Simulation summary

compound  space group  system  functional  remark  result
Sc-Mg-Ni-Ir compound ScMgNiIr  F4̄3m  -  r²SCAN  -  position of the reflectivity dip 430 nm; reflectance at the dip minimum 35 %
ordered Mg₀.₅Cd₀.₅Te  P4̄m2  point defect V_Cd  HSE  further charges may be stable  (+2/0) charge transition level above the VBM 0.51 eV; (+2/0) charge transition level below the CBM 1.85 eV; (0/-1) charge transition level above the VBM 0.87 eV; (0/-1) charge transition level below the CBM 1.49 eV; (-1/-2) charge transition level above the VBM 0.88 eV; (-1/-2) charge transition level below the CBM 1.48 eV
Sr3Co2NbO9  C2  -  r2SCAN+U and HSE06  signs depend on the cell's orientation  piezoelectric charge constant (d34) 72.6 pC/N; piezoelectric charge constant (d36) 74.6 pC/N
Ca3Pd2Ga9  Immm  -  r²SCAN  -  L* (CIELAB colour) 82; a* value 1; colour coordinate b* 3; chroma C* 3
Sr-In-Ga compound SrIn₅Ga₂  Immm  -  r²SCAN  -  nearest-neighbour In–Ga distance 2.68 Å; nearest-neighbour Sr–Ga distance 3.28 Å
ZnSnAsP  Cc  electrons  HSE06 with spin–orbit coupling  -  peak τ-scaled power factor σS²/τ at 300 K under the constraint abs(S) ≥ 100 μV K⁻¹ 1.1 ×10¹⁰ W/(m K² s)
Y-Co-Ni compound Y₃Co₂Ni₇  R3̄m  -  r²SCAN  -  electronic DOS at the Fermi energy 0.72 per eV per atom
barium trisulfide  P4̄2₁m  carriers: holes  HSE  -  minimum effective mass of holes over all directions at the HSE06 level 1.37 m_0; largest eigenvalue of the HSE06 hole effective mass tensor 1.80 m_0; assured hole density-of-states effective mass (HSE06) 1.54 m_0; valence-band Nv*K* at the HSE06 level 0.9; assured hole Fermi surface complexity factor (HSE06) 0.9; minimum vertical separation between the two highest valence bands near the VBM (HSE06) 0.04 eV